## Nb₂TiSi₆ [C222]
DFT-HSE06 results
theoretical band gap: 0.00 eV

## InSbS [C2/m]
DFT-HSE06 results
electronic contribution to the dielectric constant: 7.99
refractive index (RI): 2.83
n_max − n_min: 0.515
sub-gap reflectivity R: 0.228
electronic contribution to the polarizability: 14.8 Å³ per formula unit

## BaLaB₂O₆ [R3̄]
DFT-r2SCAN results
remark: metallic, and in good metals electrons carry most of the heat
bulk-to-shear modulus ratio: 3.57
longitudinal wave speed c_L: 4.94 km/s
transverse sound velocity: 2.23 km/s
Debye velocity: 2.52 km/s
Debye characteristic temperature: 300 K
minimum lattice thermal conductivity: 0.84 W/mK

## polar Dion–Jacobson phase Nb₂NdCsO₇
HSEsol results
density: 5.83 g cm⁻³
energy relative to competing phases: 8 meV/atom

## LaGaSi [P63/mmc]
DFT-r2SCAN results
imaginary dielectric function ε_2 (interband only) at 3 eV: 13
imaginary dielectric function ε_2 (interband only) at 5 eV: 7.3

## AlAsS₃ [C2/m]
r2SCAN+rVV10 results
gravimetric heat capacity at constant volume (298 K): 0.549 J g⁻¹ K⁻¹

## Rb₂CsGe₂I₇ [C2/m]
r2SCAN+rVV10 results
per-atom electron population of the occupied Ge(4p) states: 2.0
per-atom electron population of the occupied I(5p) states: 5.4
I 5p-band center vs. VBM (occupied states): -2.29 eV

## GaIn₇Se₅S₃ [P3m1]
HSE06+D3(BJ) results
theoretical largest gap near E_F: 1.124 eV
theoretical highest occupied to lowest unoccupied eigenvalue gap: 1.124 eV

## Au₂Ho [I4/mmm]
MS2 results
a: 3.660 Å
lattice constant c: 8.892 Å
lab value: a = 3.677, c = 8.94 Å (MoSi2 type)

## GaBiAg₂S₄ [Pmn2₁]
r2SCAN shifted to the HSE06 gap+SOC results
theoretical absorption edge offset above E_g: 0.29 eV
optical absorption edge at 10 μm⁻¹ (direct transitions only): 2.19 eV
ideal solar cell efficiency η (thickness L = 0.5 μm, direct absorption): 19.0 %

## Sc₂₁CsTe₃₂ [C2/m]
r2SCAN+rVV10 results
density: 4.61 g cm⁻³
energy relative to competing phases: 70 meV/atom
cohesion energy: 4.52 eV atom⁻¹

## Ti₃HfLu₄O₁₄ [Cm]
r2SCAN+U results
net magnetic moment μ: 0.00 Bohr magnetons per atom

## PdSmSb [P6₃/mmc]
DFT-r2SCAN results
average interband ε₂ between 800 and 2500 nm: 16

## PdNa₂O₂ [Immm], Pd on the Na site (Pd(Na))
DFT-HSE06 results
charge-state transition level (+/0) referenced to the VBM: 0.60 eV
charge-state transition level (+/0) under the CBM: 2.51 eV
charge-state transition level (0/−) referenced to the VBM: 1.93 eV
charge-state transition level (0/−) under the CBM: 1.18 eV

## tetragonal Ni₃P(110) on top of fcc Cu(111)
r2SCAN+rVV10 results
interface separation energy: 3.01 J/m²
minimum distance across the interface d_min: 2.40 Å
interfacial contact potential: -0.07 eV

## zinc-blende MgSe, Cu-for-Mg substitution (Cu(Mg)), under the most favorable growth conditions for the defect
r2SCAN+rVV10 with HSE06 band edges results
E_f(q = +3, E_F = E_VBM): 1.47 eV
E_f(q = +1, E_F = E_VBM): 0.48 eV
E_f(q = 0, E_F = E_VBM): 0.96 eV
E_f(q = -1, E_F = E_VBM): 2.60 eV